orthorhombic InTl4I5 in Immm, (010) slab, 13.7 Å film by r2SCAN+rVV10 -> surface electron affinity 2.67 eV